Calculated properties

Compound & Space group & System & Functional & Remark & Result \\
\hline
NbRuNiAl & F-43m & - & hybrid DFT (HSE06) & - & lowest q = 0 optical phonon frequency ν$_{opt}$ (minus sign if imaginary) 130.6 cm-1 \\
Sc$_2$YGaN$_4$ & R3m, #160 & same cell size and shape as Sc$_2$InGaN$_4$ & DFT (r2SCAN) & - & lowest q = 0 optical phonon frequency ν$_{opt}$ (minus sign if imaginary) 106.4 cm-1; average high-frequency dielectric constant 8.871; directionally averaged long-wavelength refractive index 2.978 \\
hexagonal diamond Si & P63/mmc & +1.5% shear strain between [1-100] and [0001] & SCC-DFTB (tight binding) & - & lowest q = 0 optical phonon frequency ν$_{opt}$ (minus sign if imaginary) 125.6 cm-1 \\
BaSrCdMoO6 & F-43m & on the lattice of BaSrZnMoO6 & hybrid DFT (HSE06) & - & lowest q = 0 optical phonon frequency ν$_{opt}$ (minus sign if imaginary) -183.4 cm-1 \\
B20 RuGe & P213 & - & DFT (r2SCAN) & - & lowest q = 0 optical phonon frequency ν$_{opt}$ (minus sign if imaginary) 120.8 cm-1 \\
Rb$_2$K$_3$NaO$_2$Te & Pmm2, #25 & - & DFT (PBEsol) & - & lowest q = 0 optical phonon frequency ν$_{opt}$ (minus sign if imaginary) 53.25 cm-1 \\
Ta$_2$AgBr$_{12}$ & P-1, #2 & - & r²SCAN+D3(BJ) & - & lowest q = 0 optical phonon frequency ν$_{opt}$ (minus sign if imaginary) 28.82 cm-1 \\
MnFeSn$_2$ & Fm-3m, #225 & - & hybrid DFT (HSE06) & - & lowest q = 0 optical phonon frequency ν$_{opt}$ (minus sign if imaginary) 42.21 cm-1 \\
YAgPb2S4 & P2/m & - & DFT (r2SCAN) & - & lowest q = 0 optical phonon frequency ν$_{opt}$ (minus sign if imaginary) 11.12 cm-1; average high-frequency dielectric constant 9.290; directionally averaged long-wavelength refractive index 3.048 \\
PbSc2RuO6 & R3 & -1% biaxial strain in the (0001) plane & DFT (r2SCAN) & - & lowest q = 0 optical phonon frequency ν$_{opt}$ (minus sign if imaginary) -842.0 cm-1 \\
1T-niobium(IV) selenide & - & under +5.4% shear between [11-20] and [0001] & BEEF-vdW & - & lowest q = 0 optical phonon frequency ν$_{opt}$ (minus sign if imaginary) 140.8 cm-1 \\
TaAu & P4/nmm, #129 & +2.4% [100] uniaxial strain, lateral dimensions fixed & EAM (force field) & - & lowest q = 0 optical phonon frequency ν$_{opt}$ (minus sign if imaginary) 40.98 cm-1 \\
Ba$_2$Al$_4$Si$_3$Sn & P-4m2, #115 & - & SG4 & - & lowest q = 0 optical phonon frequency ν$_{opt}$ (minus sign if imaginary) 60.93 cm-1 \\
La$_3$Bi$_6$SbAs$_2$ & C2/m, #12 & +1% biaxial (010) strain at constant perpendicular cell length & DFT (PBEsol) & - & lowest q = 0 optical phonon frequency ν$_{opt}$ (minus sign if imaginary) 24.67 cm-1 \\
VAg$_6$In & P4/mmm, #123 & - & MACE-MPA-0 (machine-learned potential) & not the ground state & lowest q = 0 optical phonon frequency ν$_{opt}$ (minus sign if imaginary) 65.00 cm-1 \\
VRu$_2$ & Immm, #71 & - & DFT (PBEsol) & - & lowest q = 0 optical phonon frequency ν$_{opt}$ (minus sign if imaginary) 89.78 cm-1 \\
BaCa$_4$Cd & P4/mmm, #123 & (001) plane strained biaxially by +3% & hybrid DFT (HSE06) & - & lowest q = 0 optical phonon frequency ν$_{opt}$ (minus sign if imaginary) 38.95 cm-1 \\
L12 VCo$_3$ & - & - & DFT-LDA & - & lowest q = 0 optical phonon frequency ν$_{opt}$ (minus sign if imaginary) 213.0 cm-1 \\
WSeTe & C2/m, #12 & (100) plane strained biaxially by -3% & r²SCAN+D3(BJ) & - & lowest q = 0 optical phonon frequency ν$_{opt}$ (minus sign if imaginary) 102.5 cm-1 \\
C$_{15}$H$_7$Cl$_2$N$_4$O$_2$ & P2$_1$/c, #14 & under 2 GPa pressure & r²SCAN+D3(BJ) & - & lowest q = 0 optical phonon frequency ν$_{opt}$ (minus sign if imaginary) 28.92 cm-1 \\
GeSiC & P3m1, #156 & -3% [0001] uniaxial strain, lateral dimensions fixed & DFT (r2SCAN) & - & lowest q = 0 optical phonon frequency ν$_{opt}$ (minus sign if imaginary) 86.84 cm-1 \\
LaIrSn$_2$ & Cmcm, #63 & - & DFT (PBEsol) & - & lowest q = 0 optical phonon frequency ν$_{opt}$ (minus sign if imaginary) -40.46 cm-1 \\
L10 AuCu & P4/mmm & -1% uniaxial strain along [110] & PET-OMat-S (machine-learned potential) & - & lowest q = 0 optical phonon frequency ν$_{opt}$ (minus sign if imaginary) 141.7 cm-1 \\
YAuSn & P6$_3$mc, #186 & - & SevenNet-l3i5 (machine-learned potential) & - & lowest q = 0 optical phonon frequency ν$_{opt}$ (minus sign if imaginary) 57.84 cm-1 \\